First-principles data

YAu3O6 (space group P2/m) | DFT (r2SCAN) | theoretical electronic band gap: 1.42 eV
a-Ga–O (40 at.% Ga and 60 at.% O), phosphorus incorporated on the oxygen site, averaged across sites, E_F - E_VBM = 0 eV, reservoirs: black phosphorus and O₂ molecules | DFT (r2SCAN) (remark: the same calculation in HSE06 failed its lab check; a learned potential made the glass) | defect formation enthalpy in charge state +1: 3.11 eV | defect formation enthalpy in charge state 0: 5.45 eV | defect formation enthalpy in charge state -1: 7.04 eV
BaCu2Al (space group C2/m) | DFT (PBEsol) | volume: 22.2 Å³ per atom
YBiV2O8 (space group I-4m2) | DFT (r2SCAN) (remark: signs depend on the cell's orientation) | e15: -0.14 C m⁻² | e31: 0.52 C m⁻²
LaPd₂Cu₃ (space group P6/mmm, No. 191) | DFT (r2SCAN) | absorption cross section per particle volume (C_abs/V) for a small sphere immersed in water, 400 to 700 nm: 18 μm²/μm³ | absorption cross section per particle volume (C_abs/V) for a small sphere immersed in water, 700 to 1350 nm: 5.2 μm²/μm³
Pd₄Co₄Si₃Ge (space group I4mm, No. 107) | HISS (remark: doubtful: a missing or small moment may come from starting with too little spin, or none) | volume: 12.4 Å³ per atom
CaAg₂SiSe₄ (space group I222, No. 23) | r2SCAN and r2SCAN+rVV10 | electronic part of the relative permittivity (ε_el): 7.08 | ε_ionic: 8.12 | index of refraction (n): 2.66 | birefringence: 0.320 | sub-bandgap reflectance: 0.206 | electronic contribution to the polarizability: 30.5 Å³ per formula unit
ferroelectric LiTaO₃ | DFT (PBE) | theoretical smallest direct gap: 3.79 eV; vs measured: smallest direct gap 4.9 eV (298 K)
TaIr₁.₅Co₁.₅ (space group Pm3̄m, No. 221), randomly substituted solid solution | DFT (r2SCAN) | volume: 13.6 Å³ per atom
Y₃Mg₃PdAu₂ (space group P6̄2m, No. 189) | DFT (r2SCAN) | ρλ product along the least favorable axis: 23.6 ×10⁻¹⁶ Ω m²
YCuSnSe₃ (space group P2₁/m, No. 11) | DFT (r2SCAN) | energy above the hull (EAH): 57 meV per atom | E_coh: 4.20 eV/atom | mass density: 5.71 g cm⁻³ | ΔE_f with SOC: -1.056 eV/atom
TiV (space group Pm3̄m, No. 221) | DFT (r2SCAN) | E_form: -0.10 eV/atom
VNi₃Ga₂ (space group P4/mmm, No. 123) | DFT (r2SCAN) | Néel temperature: 124 K | T_MFA: 208 K | bandwidth of the spin-wave dispersion: 119 meV
Ca₂NiAtO₆ (space group P2₁/c, No. 14) | r2SCAN+U | EFG V_zz (Ca): -2.58 ×10²¹ V/m² | η_Q(Ca): 0.43 | magnitude of e²qQ/h at the Ca site: 2.55 MHz | highest nuclear quadrupole resonance frequency of calcium: 0.535 MHz | EFG V_zz (Ni): -0.16 ×10²¹ V/m² | η_Q(Ni): 0.93
ScNb₃(PO₄)₆ (space group R3, No. 146), temp. 300 K | DFT (r2SCAN) | ω at 50% κ_ph accumulation (100 nm grains): 80 cm⁻¹
SrAs (space group P6̄m2, No. 187) | r2SCAN+rVV10 | splitting of the top two valence bands: 0.00 eV
Ca₅Si₂O₈(CO₃) (space group P2₁/c, No. 14), calcium interstitial | r2SCAN with HSE06 band edges (remark: further charges may be stable) | zero-phonon energy for hole capture at a centre of charge +1: 3.96 eV | Franck–Condon shift for hole capture at charge +1: 2.46 eV | average phonon energy for hole capture in charge state +1: 89 meV | lower-bound estimate of the Huang–Rhys parameter S for hole trapping in charge state +1: 27.7 | PL band maximum ħω_max for radiative capture of a VBM hole in charge state +1: 1.50 eV
C₁₃H₁₇N₃OS (space group P1̄, No. 2) | r2SCAN+SOC | valence-band spin splitting: 0.00 meV | spin-splitting coefficient α_VB: 0.00 eV Å | energy separation of the spin-split conduction bands: 0.00 meV | CB spin-splitting coefficient α: 0.00 eV Å
NiC₄O₄·4H₂O (space group C2/c, No. 15) | r2SCAN+U+rVV10 shifted to the HSE06 gap | threshold energy for direct absorption of 1 per micrometer: 4.33 eV | theoretical excess of the optical onset over the energy gap: 0.85 eV | threshold energy for direct absorption of 10 per micrometer: 4.42 eV | direct-transition absorption coefficient α(589 nm): 0.00 per μm | theoretical maximum power conversion efficiency of a 0.5 μm thick solar cell from direct absorption: 0.5 %
CaAuSi (space group Imm2, No. 44), (001) surface plane, a half-occupied layer of Ca termination above 2 Au | DFT (r2SCAN) | E_vac − E_F: 3.32 eV
Y₂CoNiSn₄ (space group Pm, No. 6) | DFT (r2SCAN) | ρλ product along the least favorable axis: 87.9 ×10⁻¹⁶ Ω m²
Y2Pd5Ga4 (space group Fmmm) | DFT (r2SCAN) | intensity reflection coefficient at 450 nm: 38 % | intensity reflection coefficient at 550 nm: 50 % | intensity reflection coefficient at 633 nm: 59 % | intensity reflection coefficient at 650 nm: 59 %
Sr2NdTaO6 (space group P21/c), Ti on Ta's site, in the growth that favours it most | r2SCAN with HSE06 band edges (remark: further charges may be stable) | energy of formation for net charge +1 with the electron chemical potential at the VBM: 0.81 eV | energy of formation for net charge 0 with the electron chemical potential at the VBM: 1.96 eV | energy of formation for net charge -1 with the electron chemical potential at the VBM: 3.15 eV | energy of formation for net charge -2 with the electron chemical potential at the VBM: 8.23 eV
HgCrCl₂ (space group C2/m, No. 12) | hybrid DFT (HSE06) | theoretical smallest direct gap: 2.89 eV | theoretical energy gap including spin-orbit interaction: 2.72 eV